At the r²SCAN+rVV10 level, K2CuVSe4 (space group Fddd) (elements: metals) shows an E_form of the lowest-energy stoichiometric antisite pair of 2.17 eV.

According to r²SCAN+rVV10, SSb4Te2 (space group R-3m, #166) has an E_form of the lowest-energy stoichiometric antisite pair of 0.38 eV.

According to r²SCAN, AsCuSr (space group P63/mmc, #194) (elements: metals) (remark: another defect is cheaper) has an E_form of the lowest-energy stoichiometric antisite pair of 2.87 eV.

At the r²SCAN level, Mn5Si2 (space group Ibam, #72) (elements: metals) shows an E_form of the lowest-energy stoichiometric antisite pair of 2.00 eV.